HSE06 gives AgSnF6 in No. 2 (remark: without scattering by spins) a lattice thermal conductivity along a at 300 K by the Boltzmann equation in HSE06 of 1.84 W/(m K), a lattice thermal conductivity along b at 300 K by the Boltzmann equation in HSE06 of 1.34 W/(m K), a lattice thermal conductivity along c at 300 K by the Boltzmann equation in HSE06 of 2.37 W/(m K), a mean lattice thermal conductivity with one isotope of each element at 300 K by the Boltzmann equation in HSE06 of 1.73 W/(m K) and a lattice thermal conductivity in its best direction at 300 K by the Boltzmann equation in HSE06 of 2.39 W/(m K).
HSE06 predicts that ZnNiSi2O6 in No. 15 (remark: without scattering by spins) has a lattice thermal conductivity along a at 300 K by the Boltzmann equation in HSE06 of 4.15 W/(m K), a lattice thermal conductivity along b at 300 K by the Boltzmann equation in HSE06 of 4.32 W/(m K), a lattice thermal conductivity along c at 300 K by the Boltzmann equation in HSE06 of 8.13 W/(m K), a mean lattice thermal conductivity with one isotope of each element at 300 K by the Boltzmann equation in HSE06 of 5.83 W/(m K) and a lattice thermal conductivity in its best direction at 300 K by the Boltzmann equation in HSE06 of 8.88 W/(m K).
HSE06 predicts that Li7NbO6 in No. 146 has a lattice thermal conductivity along a at 300 K by the Boltzmann equation in HSE06 of 3.05 W/(m K), a lattice thermal conductivity along b at 300 K by the Boltzmann equation in HSE06 of 3.05 W/(m K), a lattice thermal conductivity along c at 300 K by the Boltzmann equation in HSE06 of 4.22 W/(m K), a free path beyond which half of the heat is carried at 300 K by the Boltzmann equation in HSE06 of 16.9 nm, a mean lattice thermal conductivity with one isotope of each element at 300 K by the Boltzmann equation in HSE06 of 3.45 W/(m K) and a share of the heat-carrying phonons' scattering that is by four-phonon collisions at 300 K by the Boltzmann equation in HSE06 of 9.5 %.
HSE06 predicts that RuAsTe in No. 14 has a lattice thermal conductivity along a at 300 K by the Boltzmann equation in HSE06 of 25.83 W/(m K), a lattice thermal conductivity along b at 300 K by the Boltzmann equation in HSE06 of 27.01 W/(m K), a lattice thermal conductivity along c at 300 K by the Boltzmann equation in HSE06 of 28.63 W/(m K), a free path beyond which half of the heat is carried at 300 K by the Boltzmann equation in HSE06 of 101.6 nm, a mean lattice thermal conductivity with one isotope of each element at 300 K by the Boltzmann equation in HSE06 of 29.34 W/(m K) and a share of the heat-carrying phonons' scattering that is by four-phonon collisions at 300 K by the Boltzmann equation in HSE06 of 2.4 %.